First-principles data

Task: estimate the r2SCAN result for Li3MnPu2Se6 (space group C2/m).
Answer: Mn magnetic moment 4.41 μB and Pu magnetic moment 4.57 μB

Task: estimate the r2SCAN result for Nb2Co3Ir3 (space group Pmmm).
Answer: density of states at the Fermi energy 0.56 per eV per atom

Q: What does PBEsol give for Mn3Ga2Al (space group Cmmm)?
A: The average volume per atom is 12.7 Å³/atom.

Q: What does MACE-MPA-0 (machine-learned potential) give for Ti2GaN (space group R-3m)?
A: The enthalpy of formation is -1.21 eV/atom.

Task: estimate the r2SCAN with spin–orbit coupling result for elpasolite K2NaCrF6.
Answer: Cr orbital moment for magnetization along the a axis -0.025 μB

Task: estimate the HSE06 with spin–orbit coupling result for holes in the valence band of Zn4P6ON12 (space group I-43m).
Answer: 300 K Seebeck coefficient when doped to 1e+18 carriers per cubic centimeter 737 μV K⁻¹, 300 K Seebeck coefficient when doped to 1e+19 carriers per cubic centimeter 538 μV K⁻¹, 300 K Seebeck coefficient when doped to 1e+20 carriers per cubic centimeter 341 μV K⁻¹ and 300 K Seebeck coefficient when doped to 1e+21 carriers per cubic centimeter 147 μV K⁻¹

Task: estimate the r2SCAN+rVV10 result for Pr4CuBr5 (space group C2/m).
Answer: wavelength at the reflectance minimum 670 nm and dip reflectance 15 %

Q: What does r2SCAN give for Ti3Ru (space group Immm)?
A: The net magnetization is 0.00 μB/atom.